Calculated properties

At the r2SCAN+rVV10 level, AgScP₂S₆ (space group P-31c, no. 163) shows a shear modulus of 17 GPa and a modulus of elasticity of 43 GPa. At the r2SCAN+rVV10 level, C₈H₂₂Al₂F₂N₂O₈P₂ (space group P-1, no. 2) shows a shear modulus of 8.9 GPa, a modulus of elasticity of 23.2 GPa, a lateral contraction ratio ν of 0.31, a theoretical density of 1.69 g/cm^3, a bulk modulus B of 18.9 GPa and an elastic anisotropy (universal index) of 4.1. At the r2SCAN+U level, Ca₂CrVO₇ (space group Cm, no. 8) shows a shear modulus of 30.2 GPa, a modulus of elasticity of 80.5 GPa, a lateral contraction ratio ν of 0.33, a theoretical density of 3.05 g/cm^3, a bulk modulus B of 77.1 GPa and an elastic anisotropy (universal index) of 1.6. At the r2SCAN meta-GGA level, MnPdAuIn (space group F-43m, no. 216) shows a shear modulus of 25.5 GPa, a modulus of elasticity of 71.8 GPa, a lateral contraction ratio ν of 0.41, a theoretical density of 11.5 g/cm^3, a bulk modulus B of 127 GPa and an elastic anisotropy (universal index) of 12. According to r2SCAN meta-GGA, Lu2Ge2O7 (space group C2/m) has a shear modulus of 55.7 GPa, a modulus of elasticity of 148 GPa, a lateral contraction ratio ν of 0.33, a theoretical density of 6.76 g/cm^3, a bulk modulus B of 139 GPa and an elastic anisotropy (universal index) of 0.96. Experiment gives AgGaSe2 (I-42d) a density of 5.84 g/cm³ (chalcopyrite, X-ray) and a bulk modulus of 65 GPa (chalcopyrite). According to r2SCAN meta-GGA, chalcopyrite AgGaSe₂ (space group I-42d, no. 122) has a shear modulus of 17.2 GPa, a modulus of elasticity of 47.0 GPa, a lateral contraction ratio ν of 0.36, a theoretical density of 5.60 g/cm^3, a bulk modulus B of 57.3 GPa and an elastic anisotropy (universal index) of 0.67. In experiments on RhSe2 (pyrite, Pa-3), the density is 8.03 g/cm³ (powder, experimental density). At the r2SCAN meta-GGA level, RhSe₂ (space group Pnma, no. 62) shows a shear modulus of 47.9 GPa, a modulus of elasticity of 124 GPa, a lateral contraction ratio ν of 0.30, a theoretical density of 7.34 g/cm^3, a bulk modulus B of 102 GPa and an elastic anisotropy (universal index) of 0.24. According to r2SCAN meta-GGA, PrNiGa₂ (space group Cmmm, no. 65) has a shear modulus of 53.5 GPa, a modulus of elasticity of 135 GPa, a lateral contraction ratio ν of 0.26, a theoretical density of 7.34 g/cm^3, a bulk modulus B of 95.5 GPa and an elastic anisotropy (universal index) of 0.23. At the r2SCAN meta-GGA level, PbZrO4 (space group P2/c) shows a shear modulus of 61 GPa and a modulus of elasticity of 161 GPa. According to r2SCAN meta-GGA, Ni₂₁In₂P₆ (space group Fm-3m, no. 225) has a shear modulus of 60.6 GPa, a modulus of elasticity of 165 GPa, a lateral contraction ratio ν of 0.36, a theoretical density of 8.23 g/cm^3, a bulk modulus B of 203 GPa and an elastic anisotropy (universal index) of 0.01. At the r2SCAN+rVV10 level, SnSbSe (space group R-3m) shows a shear modulus of 17.2 GPa, a modulus of elasticity of 43.3 GPa, a lateral contraction ratio ν of 0.26, a theoretical density of 5.93 g/cm^3, a bulk modulus B of 25.9 GPa and an elastic anisotropy (universal index) of 1.4. At the r2SCAN meta-GGA level, CaSc₄Pd₅ (space group P4/mmm, no. 123) shows a shear modulus of 38.1 GPa, a modulus of elasticity of 102 GPa, a lateral contraction ratio ν of 0.33, a theoretical density of 6.70 g/cm^3, a bulk modulus B of 100 GPa and an elastic anisotropy (universal index) of 0.10. At the r2SCAN meta-GGA level, Zr₂IrGa₂ (space group P4/mnc, no. 128) shows a shear modulus of 97.6 GPa, a modulus of elasticity of 239 GPa, a lateral contraction ratio ν of 0.23, a theoretical density of 9.73 g/cm^3, a bulk modulus B of 145 GPa and an elastic anisotropy (universal index) of 0.11. According to r2SCAN meta-GGA, Ni3ZnB2 (space group C2/m) has a shear modulus of 94 GPa and a modulus of elasticity of 247 GPa. According to r2SCAN meta-GGA, ZrNb₂Pd₉ (space group I4/mmm, no. 139) has a shear modulus of 83 GPa and a modulus of elasticity of 220 GPa. According to r2SCAN meta-GGA, TaNb₂N₃ (space group P-6, no. 174) has a shear modulus of 185 GPa and a modulus of elasticity of 463 GPa. According to r2SCAN meta-GGA, Ba5Au5Zn2 (space group C2/m) has a shear modulus of 11.2 GPa, a modulus of elasticity of 30.2 GPa, a lateral contraction ratio ν of 0.34, a theoretical density of 8.05 g/cm^3, a bulk modulus B of 31.8 GPa and an elastic anisotropy (universal index) of 0.73. At the r2SCAN meta-GGA level, Ba7Nb6O21 (space group R-3m) shows a shear modulus of 71.3 GPa, a modulus of elasticity of 182 GPa, a lateral contraction ratio ν of 0.28, a theoretical density of 6.37 g/cm^3, a bulk modulus B of 136 GPa and an elastic anisotropy (universal index) of 0.23. At the r2SCAN meta-GGA level, NaIO₃ (space group R3c, no. 161) shows a shear modulus of 21 GPa and a modulus of elasticity of 52 GPa. According to r2SCAN meta-GGA, Sc₃RuPd₂Ge₃ (space group Amm2, no. 38) has a shear modulus of 65.3 GPa, a modulus of elasticity of 169 GPa, a lateral contraction ratio ν of 0.30, a theoretical density of 7.31 g/cm^3, a bulk modulus B of 140 GPa and an elastic anisotropy (universal index) of 0.31. At the r2SCAN meta-GGA level, LiLa4Au2As8 (space group P1) shows a shear modulus of 38 GPa and a modulus of elasticity of 96 GPa. At the r2SCAN+rVV10 level, CoPt₃Te₈ (space group C2/m, no. 12) shows a shear modulus of 35.3 GPa, a modulus of elasticity of 87.0 GPa, a lateral contraction ratio ν of 0.23, a theoretical density of 9.43 g/cm^3, a bulk modulus B of 42.6 GPa and an elastic anisotropy (universal index) of 2.5. At the r2SCAN meta-GGA level, ordered Hf₀.₅Zr₀.₅C (space group P4/nmm, no. 129) shows a shear modulus of 183 GPa and a modulus of elasticity of 437 GPa. At the r2SCAN meta-GGA level, NaPrP₂S₆ (space group P2₁/c, no. 14) shows a shear modulus of 14.0 GPa, a modulus of elasticity of 36.2 GPa, a lateral contraction ratio ν of 0.30, a theoretical density of 3.04 g/cm^3, a bulk modulus B of 28.3 GPa and an elastic anisotropy (universal index) of 1.4. At the r2SCAN meta-GGA level, Ca₂Pd₃AgSb₄ (space group P-4m2, no. 115) shows a shear modulus of 16.1 GPa, a modulus of elasticity of 45.2 GPa, a lateral contraction ratio ν of 0.41, a theoretical density of 7.15 g/cm^3, a bulk modulus B of 78.6 GPa and an elastic anisotropy (universal index) of 0.21. According to r2SCAN meta-GGA, YCu₂Al₅ (space group Immm, no. 71) has a shear modulus of 66 GPa and a modulus of elasticity of 163 GPa. According to r2SCAN meta-GGA, Ta₂MnRu (space group Fm-3m, no. 225) has a shear modulus of 105 GPa, a modulus of elasticity of 278 GPa, a lateral contraction ratio ν of 0.32, a theoretical density of 14.4 g/cm^3, a bulk modulus B of 263 GPa and an elastic anisotropy (universal index) of 0.04. According to r2SCAN meta-GGA, ZrPt2Au (space group I4/mmm) has a shear modulus of 85.7 GPa, a modulus of elasticity of 227 GPa, a lateral contraction ratio ν of 0.32, a theoretical density of 16.7 g/cm^3, a bulk modulus B of 213 GPa and an elastic anisotropy (universal index) of 0.43. At the r2SCAN meta-GGA level, MgIr₂B₂ (space group I4/mmm, no. 139) shows a shear modulus of 109 GPa, a modulus of elasticity of 282 GPa, a lateral contraction ratio ν of 0.29, a theoretical density of 12 g/cm^3, a bulk modulus B of 225 GPa and an elastic anisotropy (universal index) of 0.73. According to r2SCAN meta-GGA, La₃Ni₃Si₇ (space group Amm2, no. 38) has a shear modulus of 72.7 GPa, a modulus of elasticity of 180 GPa, a lateral contraction ratio ν of 0.24, a theoretical density of 5.75 g/cm^3, a bulk modulus B of 115 GPa and an elastic anisotropy (universal index) of 0.09. According to r2SCAN+rVV10, CsCu₂Sc₃Te₆ (space group C2/m, no. 12) has a shear modulus of 24.2 GPa, a modulus of elasticity of 60.1 GPa, a lateral contraction ratio ν of 0.24, a theoretical density of 5.54 g/cm^3, a bulk modulus B of 38.7 GPa and an elastic anisotropy (universal index) of 0.10. According to r2SCAN+rVV10, PdC₁₀N₂H₈Br₂Cl₂ (space group P-1, no. 2) has a shear modulus of 6.2 GPa, a modulus of elasticity of 16.1 GPa, a lateral contraction ratio ν of 0.30, a theoretical density of 2.41 g/cm^3, a bulk modulus B of 11.4 GPa and an elastic anisotropy (universal index) of 6.4.